According to r²SCAN+rVV10, C19H18O3 (No. 2) has an E_f of -0.11 eV per atom. At the DFT-r2SCAN level, AuCoNbZn (No. 99) shows a Nb 4d projected DOS at the Fermi level (states/eV per Nb atom) of 0.78, a Co 3d projected DOS at the Fermi level (states/eV per Co atom) of 0.31, an Au 5d projected DOS at the Fermi level (states/eV per Au atom) of 0.093 and a Zn 3d projected DOS at the Fermi level (states/eV per Zn atom) of 0.008. According to DFT-r2SCAN, BaCr2CuO8 (No. 2) has a closest Cr–O contact distance of 1.62 angstrom, a closest Cu–O contact distance of 1.94 angstrom and a closest Ba–O contact distance of 2.87 angstrom. According to DFT-r2SCAN, HfFeRh4Zn2 (P4/mmm) has a ρλ along the worst axis of 36.5 ×10⁻¹⁶ Ω m² and a transport spin polarisation of 21 %. At the DFT-r2SCAN level, Cd2IrNa3O6 (No. 12) shows a spectral reflectance R(λ) at 450 nm of 14 %, a spectral reflectance R(λ) at 550 nm of 15 %, a spectral reflectance R(λ) at 633 nm of 13 % and a spectral reflectance R(λ) at 650 nm of 13 %. According to DFT-r2SCAN, Cu5PtZn4 (No. 12) has a colour parameter L* of 85, a CIE 1976 a* coordinate of 4, a b* coordinate in CIELAB colour space of 12 and a colour coordinate C* (CIELAB) of 13. At the DFT-r2SCAN level, rhombohedral double perovskite Ba2BiO6Ta shows a min. optical phonon freq. at Γ (imag. as negative) of 25.07 1/cm, a relative permittivity ε_r (electronic contribution, averaged over directions) of 5.135, a polarization-averaged long-wavelength refractive index of 2.266 and a birefringence (n_e − n_o) of -0.022. According to r²SCAN+rVV10, F4Ge2O (No. 9) has an electron band mass of 1.90 m₀.